Q: What does r2SCAN give for SrPbFeNbO6 [F-43m] (remark: not the ground state; doubtful: two programs disagree under PBEsol)?
A: The magnetic moment is 5.0 μB per formula unit.

Task: estimate the r²SCAN+rVV10 result for CrMnAs [P4/nmm].
Answer: magnetic moment 0.00 μB per formula unit

Task: estimate the r²SCAN+rVV10 result for CaAl(HAsO$_{4}$)(AsO$_{4}$)·2H$_{2}$O [P2$_{1}$].
Answer: magnetic moment 0.00 μB per formula unit

Task: estimate the r2SCAN result for NiAu$_{3}$ [P4/mmm].
Answer: magnetic moment 0.00 μB per formula unit

Q: What does r2SCAN give for MnAs [P63/mmc]?
A: The magnetic moment is 3.95 μB per formula unit.

Q: What does PBE give for Li$_{3}$NiCoMnO$_{6}$ [C2] (remark: in its own antiferromagnetic order)?
A: The magnetic moment is 0.00 μB per formula unit.

Q: What does r²SCAN+U+rVV10 give for VKCs₂I₆ [C2/m]?
A: The magnetic moment is 2.0 μB per formula unit.

Q: What does r2SCAN give for MgCo$_{5}$ [P$\bar{6}$2m] (remark: doubtful: it relaxed to a cell whose proportions differ from the given one's by over 8%; another spin order may be lower)?
A: The magnetic moment is 9.05 μB per formula unit.

Task: estimate the r²SCAN+rVV10 result for BaHgSbH [P4/nmm].
Answer: magnetic moment 0.00 μB per formula unit

Q: What does r2SCAN give for Zn$_{3}$PtO$_{5}$ [P$\bar{1}$]?
A: The magnetic moment is 0.00 μB per formula unit.

Task: estimate the PBEsol result for Ti$_{2}$FeNiPbSb [R3m] (remark: the magnetic order is undecided).
Answer: magnetic moment 0.00 μB per formula unit

Task: estimate the r²SCAN+U+rVV10 result for MnBrCl [P21212].
Answer: magnetic moment 0.00 μB per formula unit